Calculated properties

K₂PbO₃ (potassium plumbate) [Pnma], at 300 K / r2SCAN / cubic forces at classical thermal displacements percent of harmonic 20 / four phonon percent of heat carrying phonons scattering 13 / tunnelling percent of conductivity 19
Mn₂InCr₃Se₈ [R3̄m], at 300 K / r2SCAN / cubic forces at classical thermal displacements percent of harmonic 19 / four phonon percent of heat carrying phonons scattering 5 / tunnelling percent of conductivity 2
KGa(SeO₃)₂ [Pnma], at 600 K / r2SCAN / cubic forces at classical thermal displacements percent of harmonic 22 / four phonon percent of heat carrying phonons scattering 30 / tunnelling percent of conductivity 48
Cs2Ti(IO3)6 [R-3], at 300 K / r2SCAN / cubic forces at classical thermal displacements percent of harmonic 17 / four phonon percent of heat carrying phonons scattering 13 / tunnelling percent of conductivity 33
MgRuIrO₆ [P3̄1c], at 600 K / r2SCAN / cubic forces at classical thermal displacements percent of harmonic 22 / four phonon percent of heat carrying phonons scattering 4 / tunnelling percent of conductivity 6
MgGaCrS4 [Imma], at 300 K / r2SCAN / cubic forces at classical thermal displacements percent of harmonic 17 / four phonon percent of heat carrying phonons scattering 5 / tunnelling percent of conductivity 4
CdInPS [R3m], at 600 K / r2SCAN+rVV10 / cubic forces at classical thermal displacements percent of harmonic 28 / four phonon percent of heat carrying phonons scattering 38 / tunnelling percent of conductivity 1
Gd₄Zr₃O₁₂ [P1̄], at 300 K / r2SCAN / cubic forces at classical thermal displacements percent of harmonic 14 / four phonon percent of heat carrying phonons scattering 12 / tunnelling percent of conductivity 23
BaAsS₃ [P2₁/c], at 300 K / r2SCAN+rVV10 / cubic forces at classical thermal displacements percent of harmonic 18 / four phonon percent of heat carrying phonons scattering 9 / tunnelling percent of conductivity 9
GaAl₂Sb₃ [Cc], at 600 K / r2SCAN+rVV10 / cubic forces at classical thermal displacements percent of harmonic 24 / four phonon percent of heat carrying phonons scattering 29
SrAu2P4 [Fddd], at 300 K / r2SCAN / cubic forces at classical thermal displacements percent of harmonic 18 / four phonon percent of heat carrying phonons scattering 11 / tunnelling percent of conductivity 9
Ca4GeSi [R-3m], at 600 K / r2SCAN / cubic forces at classical thermal displacements percent of harmonic 25 / four phonon percent of heat carrying phonons scattering 10 / tunnelling percent of conductivity 12
MnSeO₄ (manganese selenate) [Cmcm], at 600 K / r2SCAN+U / cubic forces at classical thermal displacements percent of harmonic 21 / four phonon percent of heat carrying phonons scattering 15 / tunnelling percent of conductivity 18
D022 NbAl3 [I4/mmm], at 600 K / r2SCAN / cubic forces at classical thermal displacements percent of harmonic 16 / four phonon percent of heat carrying phonons scattering 19 / tunnelling percent of conductivity 2
MnAlSi [I4mm], at 600 K / r2SCAN / cubic forces at classical thermal displacements percent of harmonic 16 / four phonon percent of heat carrying phonons scattering 11 / tunnelling percent of conductivity 1
BaMg₂(AsO₄)₂ [R3̄], at 300 K / r2SCAN / cubic forces at classical thermal displacements percent of harmonic 15 / four phonon percent of heat carrying phonons scattering 9 / tunnelling percent of conductivity 10